DFT results

[PET-MAD-S 1.6 (machine-learned potential)] Sn3Ag4In5 (space group Cm): cell volume V (Z = 2) = 549.1 Å³